{"formula": "Au2HfAl", "sg": "Fm-3m", "case": "(100) surface, ending in half a plane of Au over HfAl", "xc": "r2SCAN", "surface energy [J/m^2]": 1.67}
{"formula": "Hf3Zr3Ni2", "sg": "Amm2, No. 38", "xc": "r2SCAN", "atomic volume [A^3/atom]": 19.6}
{"formula": "Co2VGa", "sg": "P4/mmm", "xc": "r2SCAN+SOC", "magnetization due to electron spin [T]": 0.53, "expt.": "Co2VGa (Fm-3m): saturation moment per atom = 0.487 μB (at 4.2 or 5 K)"}
{"formula": "Tl2RuCl6", "sg": "I4/mmm", "xc": "r2SCAN+rVV10", "Tl 6s orbital occupancy per atom": 2.0, "occupied Tl 6s band center relative to the valence band maximum [eV]": -3.61, "Tl 6p orbital occupancy per atom": 0.7, "Ru 4d orbital occupancy per atom": 6.3, "occupied Ru 4d band center relative to the valence band maximum [eV]": -3.50, "Cl 3p orbital occupancy per atom": 5.3}
{"formula": "Hg2ZnF8", "sg": "P-1, No. 2", "xc": "r2SCAN+rVV10", "magnitude of the Hg spin magnetic moment with spin-orbit coupling [μB]": 0.28, "magnitude of the F spin magnetic moment with spin-orbit coupling [μB]": 0.13}
{"formula": "Be3Hg2ZnS6", "sg": "P3m1", "case": "-3.6% biaxial strain in the (0001) plane", "xc": "r2SCAN", "remark": "without LO-TO splitting", "maximum zone-center phonon frequency (no LO-TO splitting) [1/cm]": 660}
{"formula": "P-43m Cu3TaSe4(110) on F-43m BP(110)", "xc": "r2SCAN+rVV10", "shortest interatomic distance across the interface [Å]": 2.12}
{"formula": "half-Heusler MgAgSb", "case": "electron transport", "xc": "r2SCAN+SOC", "remark": "The undoped crystal's own electrons and holes change the coefficient by 10 μV/K or more up to 10²¹ per cm³ at 300 K, up to 10²¹ at 600 K and up to 10²¹ at 900 K, and the second set's often at heavier doping and lower temperature too. Those values hang on the overlap, and on giving electrons and holes the same relaxation time. r2SCAN can close a real gap. HSE06 gives these bands no gap", "thermopower at 600 K for a doping level of 1e+18 cm⁻³ [μV K⁻¹]": 0, "thermopower at 600 K for a doping level of 1e+19 cm⁻³ [μV K⁻¹]": 0, "thermopower at 600 K for a doping level of 1e+20 cm⁻³ [μV K⁻¹]": -2, "thermopower at 600 K for a doping level of 1e+21 cm⁻³ [μV K⁻¹]": -16}
{"formula": "amorphous tin zirconium magnesium gallium oxide (Sn0.36Zr0.26Mg0.2Ga0.18O1.71)", "xc": "r2SCAN+rVV10", "remark": "a learned potential made the glass; this method failed its lab check; its conductivities tend to be low", "diffuson thermal conductivity (Allen-Feldman) at 300 K [W m-1 K-1]": 0.905, "heat diffusivity at 300 K [mm²/s]": 0.364}
{"formula": "Zr3RhPt2Al3", "sg": "P-62m, No. 189", "xc": "r2SCAN", "lightness (L*)": 79, "redness (a*)": -1, "CIELAB b*": 5, "CIELAB chroma": 5}
{"formula": "Ag2Pt", "sg": "P-3m1, No. 164", "xc": "SCAN+rVV10", "density of states within about 0.4 eV of the Fermi energy [states/eV per atom]": 0.346}
{"formula": "KNaTe", "sg": "Pnma, No. 62", "case": "point defect Na(i)", "xc": "r2SCAN+rVV10 with HSE06 band edges", "(+/0) level relative to the valence band maximum [eV]": 2.84, "(+/0) level's depth below the conduction band minimum [eV]": 0.06}
{"formula": "AlF3", "sg": "Cmcm", "xc": "DD-r2SCANH", "calculated band gap [eV]": 15.07, "expt.": "AlF3 (R-3c): band gap = 11.0 eV (approximate value)"}
{"formula": "Im-3m Nb(110) on Pbcn CaB2O4(101)", "xc": "r2SCAN+rVV10", "shortest interatomic distance across the interface [Å]": 2.06, "interfacial dipole shift [eV]": 1.80}
{"formula": "La3ScO6", "sg": "R-3, No. 148", "xc": "r2SCAN", "constant-volume specific heat capacity at 298 K [kJ/(kg K)]": 0.378}
{"formula": "Ta5Cr", "sg": "C2/m, No. 12", "xc": "r2SCAN", "remark": "metallic, and in good metals electrons carry most of the heat", "Pugh ratio (K/G)": 3.58, "v_l [km s⁻¹]": 4.22, "S-wave velocity V_S [km s⁻¹]": 1.90, "Debye-averaged speed of sound [km s⁻¹]": 2.15, "Debye temperature [K]": 248, "minimum phonon thermal conductivity [W m-1 K-1]": 0.68}
{"formula": "MnV4S8", "sg": "F-43m", "xc": "r2SCAN", "magnetic moment per atom [μB/atom]": 0.85}
{"formula": "YRuZn2", "sg": "I4/mmm, No. 139", "xc": "PET-OMAD-S (machine-learned potential)", "minimum optical phonon frequency ω_min at the Γ point (imaginary modes negative) [1/cm]": 122.0}
{"formula": "Ba2Rh2Sn2N", "sg": "C2/m, No. 12", "xc": "r2SCAN", "Sn 5p orbital occupancy per atom": 2.9, "centroid of the occupied Sn 5p PDOS (E_F = 0) [eV]": -2.41, "N 2p orbital occupancy per atom": 4.1, "centroid of the occupied N 2p PDOS (E_F = 0) [eV]": -4.59}
{"formula": "YPb2SbO6", "sg": "C2/m", "case": "+1.5% shear strain between [001] and [010]", "xc": "HSE06", "calculated E_g (direct) [eV]": 3.520, "strain energy E_s [meV/atom]": 0.677, "stress in shear [GPa]": 1.014}
{"formula": "Y3IrAl3SnGe", "sg": "P-6, No. 174", "case": "+0.75% uniaxial deformation along [11-20]", "xc": "r2SCAN", "atomic volume [A^3/atom]": 20.8}
{"formula": "CdHg5Se2Te4", "sg": "Cm, No. 8", "case": "at a pressure of 2 GPa", "xc": "Stillinger-Weber (force field)", "remark": "without LO-TO splitting", "maximum zone-center phonon frequency (no LO-TO splitting) [1/cm]": 236}
{"formula": "ZrCo2Si2", "sg": "I4/mmm, No. 139", "xc": "r2SCAN", "modulus of rigidity [GPa]": 125, "E [GPa]": 311}
{"formula": "CsCl-type SrS", "case": "p-type transport", "xc": "r2SCAN+SOC", "thermopower at 300 K for a doping level of 1e+18 cm⁻³ [μV K⁻¹]": 534, "thermopower at 300 K for a doping level of 1e+19 cm⁻³ [μV K⁻¹]": 338, "thermopower at 300 K for a doping level of 1e+20 cm⁻³ [μV K⁻¹]": 156, "thermopower at 300 K for a doping level of 1e+21 cm⁻³ [μV K⁻¹]": 47}
{"formula": "C6H7N3O", "sg": "C2/c", "xc": "r2SCAN+rVV10", "splitting of the top two valence bands [eV]": 0.00}
{"formula": "Cu2CdO4", "sg": "I4_1/a, No. 88", "xc": "GW (G0W0 from r2SCAN)", "QP renormalization factor Z_VBM": 0.67, "quasiparticle residue at the bottom of the conduction band": 0.67}
{"formula": "Sr0.933Ag0.067O", "sg": "Fm-3m", "case": "random alloy", "xc": "r2SCAN", "ΔH_f [eV per atom]": -2.77}
{"formula": "Y2Cu3Al9", "sg": "C2/c", "xc": "r2SCAN", "Y 4d contribution to N(E_F) in states per eV per Y atom": 0.66, "Cu 3d contribution to N(E_F) in states per eV per Cu atom": 0.11, "Al 3p contribution to N(E_F) in states per eV per Al atom": 0.22}
{"formula": "Ti15CrCu8O4", "sg": "R-3m, No. 166", "case": "double counting: fixed, bands: pbesol, kelvin: 600", "xc": "PBEsol+DMFT at 600 K with a fixed double counting, paramagnetic", "DMFT-calculated electronic gap of the paramagnet [eV]": 0.0, "DMFT mass renormalization": 1.49, "Sommerfeld coefficient γ per formula unit from DMFT [mJ/(mol K²)]": 148.5, "local magnetic moment at long times in dynamical mean-field theory [μB]": 1.18, "instantaneous local moment (DFT+DMFT) [μB]": 2.53}
{"formula": "LaZnGa3", "sg": "I4mm, No. 107", "xc": "PET-OMAD-S (machine-learned potential)", "atomic volume [A^3/atom]": 19.2}
{"formula": "V4InGaC2", "sg": "P-6m2, No. 187", "xc": "r2SCAN", "Ga 4s orbital occupancy per atom": 1.2, "centroid of the occupied Ga 4s PDOS (E_F = 0) [eV]": -6.57, "Ga 4p orbital occupancy per atom": 2.3, "centroid of the occupied Ga 4p PDOS (E_F = 0) [eV]": -3.39, "C 2p orbital occupancy per atom": 3.3, "centroid of the occupied C 2p PDOS (E_F = 0) [eV]": -4.65}
{"formula": "Rb2LiCrBr6", "sg": "P-3m1", "xc": "r2SCAN+U+rVV10", "average electron effective mass [mₑ]": 2.80}